First-principles data

Task: estimate the r2SCAN+rVV10 result for Mo2Rb5S10Sc3 (C2/m).
Answer: largest atomic moment 1.97 μB, magnetisation 0.00 T and lead of parallel spins over the best other order -26 meV per magnetic atom

Q: What does PBE give for Ga5V2 (P4/mbm)?
A: The density is 6.91 g/cm³, the energy above competing phases is -38 meV/atom, the cohesive energy is 3.64 eV/atom and the states at Fermi level is 0.57 per eV per atom.

Task: estimate the HSE06@PBE result for zinc blende ZnTe (+1% uniaxial strain parallel to [111]).
Answer: computed band gap 2.15 eV
As measured, unstrained ZnTe (sphalerite, F-43m) has a band gap of 2.25 eV (at Γ).

Q: What does HSE06 give for BaO6Ra2U (P1)?
A: The computed least direct gap is 4.17 eV.